DFT results

tetragonal AgHg2InTe4 in No. 121 by self-consistent phonons (a learned potential corrected by r2SCAN+rVV10, on DFT's structure as the potential relaxed it when warm) -> anharmonicity σ, without zero-point motion, at 300 K by SCPH in a potential corrected to r2SCAN 0.35, static frequency of the softest mode that doubles the cell at 300 K by SCPH in a potential corrected to r2SCAN 5 cm⁻¹, static frequency of the lowest optical mode at Γ at 300 K by SCPH in a potential corrected to r2SCAN 17 cm⁻¹, lowest static frequency in the superlattice at 300 K by SCPH in a potential corrected to r2SCAN 5 cm⁻¹, vibrational entropy at 300 K by SCPH in a potential corrected to r2SCAN 405.6 J/(mol K), vibrational free energy at 300 K by SCPH in a potential corrected to r2SCAN -79.4 meV per atom